At the r2SCAN+rVV10 level, Sr4PdAu in C2/c shows a unit cell volume (Z = 4) of 948.0 Å³ and a volume per atom of 39.50 Å³.